Computed values

Compound  Symmetry  Method  Remark  Result
HfFeRhIn intermetallic  F-43m, No. 216  MACE-MPA-0 (machine-learned potential)  -  unit cell volume (16 atoms) 260.9 Å³
MnGeO3  R32, No. 155  HSE06 hybrid DFT  not the ground state  unit cell volume (hexagonal axes) 309.4 Å³; number of atoms in the cell 30